Calculated properties

V$_{6}$CoRh (space group Pm-3, #200) by PET-OMat-S (machine-learned potential) -> unit cell volume (8 atoms) 104.9 Å³
NaMg$_{4}$Ag$_{3}$Sb$_{4}$ (space group P-43m, #215) by r2SCAN+rVV10 -> unit cell volume (Z = 1) 274.1 Å³
Pd$_{4}$Cd$_{5}$ (space group I4/mmm, #139) by PBEsol -> unit cell volume (Z = 2) 306.4 Å³, volume per atom 17.02 Å³
Sn$_{4}$SSe$_{2}$Te (space group Pm, #6) by rev-vdW-DF2 -> unit cell volume 224.9 Å³, number of atoms in the cell 8
AgSn3Se4 (space group Cmmm) by r2SCAN+rVV10 -> unit cell volume (16 atoms) 395.4 Å³
YScV2O8 (space group I-4) by r2SCAN -> unit cell volume 266.5 Å³, number of atoms in the cell 24
Sr$_{3}$Pd$_{4}$As$_{4}$ (space group Immm, #71) by r2SCAN -> unit cell volume (22 atoms) 479.2 Å³
Hg5MgSe5Te (space group Pmm2) by GAM -> unit cell volume (12 atoms) 397.4 Å³
Cr6N2AsP (space group I-42m) by HSE06 (remark: doubtful) -> unit cell volume (20 atoms) 229.7 Å³
Zn4CuGaO6 (space group P2/m) by PBEsol -> unit cell volume 118.6 Å³, number of atoms in the cell 12, volume per atom 9.887 Å³
Zr$_{3}$N$_{2}$ (space group R-3c, #167) by PBEsol -> unit cell volume (hexagonal axes, 30 atoms) 423.0 Å³, volume per atom 14.10 Å³
Sn$_{3}$Si$_{5}$ (space group P-43m, #215) by PBEsol -> unit cell volume (8 atoms) 200.1 Å³, volume per atom 25.01 Å³